1. cubic GeTe in Fm-3m: OFR2 unit cell volume (8 atoms) 206.1 Å³
2. wolframite-type ScNbO$_{4}$: DFT-HSE06 unit cell volume 138.7 Å³, number of formula units Z 2
3. hexagonal FeGe: DFT-r2SCAN cell volume V 88.02 Å³, number of formula units Z 3, volume per atom 14.67 Å³
4. Ga$_{3}$AlN$_{4}$ in R-3m: DFT-PBEsol unit-cell volume (hexagonal axes) 218.8 Å³, number of atoms in the cell 24
5. HgTl2Cl2 in I4/mmm: DFT-r2SCAN unit-cell volume 362.9 Å³, number of formula units Z 2
6. NaAlSi$_{7}$P$_{2}$ in P2$_{1}$/m: DFT-HSE06 unit-cell volume (Z = 4) 894.5 Å³
7. Ge3Si7 in Imm2: PET-OMAD-S (machine-learned potential) unit-cell volume (20 atoms) 414.2 Å³
8. Pt$_{4}$Ag$_{6}$F in P2/m: DFT-PBEsol volume of the conventional unit cell (Z = 1) 174.6 Å³